NaDySe2 (space group R-3m) by hybrid DFT (HSE06) (remark: 4f levels left out) => calculated least direct gap 3.66 eV
C<sub>2</sub>H<sub>5</sub>K<sub>2</sub>NO<sub>5</sub>S<sub>2</sub> (space group P2<sub>1</sub>/c, monoclinic) by r2SCAN+rVV10 => calculated least direct gap 4.70 eV
Cu2 Mg1 S1 Si1 Te3 (space group Cm, monoclinic) by hybrid DFT (HSE06) => calculated least direct gap 1.78 eV, density 4.85 g/cm³, energy above competing phases 51 meV/atom
Hf1 O6 Pb2 (space group P4<sub>2</sub>/mnm, tetragonal) by DFT (r2SCAN) => calculated least direct gap 1.10 eV, calculated band gap with spin-orbit coupling 1.14 eV
Be1 H4 Mg1 (space group Pnma, orthorhombic) by hybrid DFT (HSE06) => calculated least direct gap 5.48 eV
CsZn4As2P (space group P4/mmm) by hybrid DFT (HSE06) => calculated least direct gap 0.50 eV, calculated band gap with spin-orbit coupling 0.42 eV, calculated least direct gap with spin-orbit coupling 0.42 eV
O4 Si1 Zn2 (space group Pnma, orthorhombic) by hybrid DFT (HSE06) => calculated least direct gap 4.64 eV, density 4.97 g/cm³, energy above competing phases 84 meV/atom; vs lab value: O4 Si1 Zn2 (willemite, R-3): band gap 5.4 eV, density 3.9 g/cm³
Mg2 Np1 O6 Zn1 (space group R3, rhombohedral) by hybrid DFT (HSE06) => calculated least direct gap 3.86 eV
Co1 O2 (space group C2/m, monoclinic) by r2SCAN+U+rVV10 => calculated least direct gap 1.84 eV
Pt1 S1 Se1 (space group P3m1, trigonal) by hybrid DFT (HSE06) => calculated least direct gap 1.17 eV, calculated band gap with spin-orbit coupling 0.59 eV, calculated least direct gap with spin-orbit coupling 1.20 eV
(H<sub>3</sub>O)NO<sub>3</sub>·2H<sub>2</sub>O (space group P2<sub>1</sub>2<sub>1</sub>2<sub>1</sub>, orthorhombic) by hybrid DFT (HSE06) => calculated least direct gap 5.78 eV, calculated band gap with spin-orbit coupling 5.73 eV
zinc-blende LiI (space group F-43m, cubic) by hybrid DFT (HSE06) => calculated least direct gap 5.48 eV; vs lab value: LiI (Fm-3m): band gap 5.9 eV
O6 Pt1 Ta1 Zn1 (space group P4<sub>2</sub>nm, tetragonal) by hybrid DFT (HSE06) => calculated least direct gap 0.15 eV
Cu1 Nb1 Se2 (space group P6<sub>3</sub>mc, hexagonal) by hybrid DFT (HSE06) => calculated least direct gap 1.58 eV, calculated band gap with spin-orbit coupling 0.61 eV
Br1 I4 Rb5 (space group I4/mmm, tetragonal) by hybrid DFT (HSE06) => calculated least direct gap 4.88 eV, calculated band gap with spin-orbit coupling 4.54 eV, calculated least direct gap with spin-orbit coupling 4.54 eV
HfZrO4 (space group I41md) by GW (G0W0 from r2SCAN) => calculated least direct gap 5.97 eV, quasiparticle weight at valence top 0.77, quasiparticle weight at conduction bottom 0.82, calculated band gap with spin-orbit coupling 5.95 eV, calculated least direct gap with spin-orbit coupling 5.98 eV
ZnGaAlS4 (space group I-4) by hybrid DFT (HSE06) => calculated least direct gap 4.08 eV, calculated band gap with spin-orbit coupling 4.05 eV
Cs2 F6 Pb1 (space group P-3m1, trigonal) by hybrid DFT (HSE06) => calculated least direct gap 5.80 eV, calculated band gap with spin-orbit coupling 5.77 eV, calculated least direct gap with spin-orbit coupling 5.77 eV
Ba1 Gd1 K1 O6 W1 (space group F-43m, cubic) by hybrid DFT (HSE06) => calculated least direct gap 3.91 eV, calculated band gap with spin-orbit coupling 3.85 eV
Ba3 O5 V1 (space group P4/ncc, tetragonal) by hybrid DFT (HSE06) => calculated least direct gap 2.53 eV
Ca2RhZrO6 (space group P21/c) by hybrid DFT (HSE06) => calculated least direct gap 1.54 eV
Cd2 Ga1 O4 Rb1 (space group I-42m, tetragonal) by hybrid DFT (HSE06) => calculated least direct gap 2.39 eV, calculated band gap with spin-orbit coupling 2.32 eV
Tl6TeO6 (space group R-3) by hybrid DFT (HSE06) => calculated least direct gap 2.56 eV
Hg1 O4 Pb1 Rb2 (space group C2, monoclinic) by hybrid DFT (HSE06) => calculated least direct gap 2.82 eV, calculated band gap with spin-orbit coupling 2.38 eV, calculated least direct gap with spin-orbit coupling 2.84 eV